According to r²SCAN+D3(BJ), HfPtS4 (P-3m1) (remark: without LO-TO splitting) has a highest optical phonon frequency at Γ of 343 cm^-1. At the r²SCAN+U+rVV10 level, CoS2O6F2 (P-3) (absolute temperature 300 K) shows a cubic anharmonic force as a percentage of the harmonic force at classical thermal displacements of 13. At the PBEsol level, the Pd-In-Sn compound PdInSn (R3m) (with the lattice vectors of AgInSn) shows a near-Fermi-level density of states (DOS, window half-width ≈ 0.2 eV) of 0.430 states/eV per atom and an average band velocity magnitude at EF of 7.755 10⁵ m/s. At the r2SCAN level, titanium vanadium nitride (Ti4VN4) (I4/m) shows an absorptive part of the interband relative permittivity at 3 eV of 9.4 and an absorptive part of the interband relative permittivity at 5 eV of 6.4. According to r²SCAN+rVV10, P43212 ZnP2(001) on R-3c Fe2O3(10-11) has a work of separation of 0.94 J/m^2, a shortest interatomic distance across the interface of 2.00 Å and a dipole potential step across the interface of -0.46 eV. At the r2SCAN level, the Mg-Ta-Pd compound MgTaPd2 (P4/mmm) shows a volume of 15.8 Å³/atom. At the r²SCAN+rVV10 level, the (111) facet of lanthanum magnesium oxide (La3MgO) (Pm-3m) (O-terminated, with La3Mg beneath) shows a work function of 3.41 eV. According to r²SCAN+rVV10 with HSE06 band edges, S_i in mercury cadmium sulfide (Hg3CdS4) (Pmn2_1) (defect formation energy minimized over growth conditions) (remark: further charges may be stable) has a defect formation energy of the +4 charge state for EF at the valence band edge of 0.04 eV, a defect formation energy of the +3 charge state for EF at the valence band edge of 0.17 eV, a defect formation energy of the +2 charge state for EF at the valence band edge of 0.09 eV, a defect formation energy of the +1 charge state for EF at the valence band edge of 0.68 eV and a defect formation energy of the 0 charge state for EF at the valence band edge of 1.14 eV.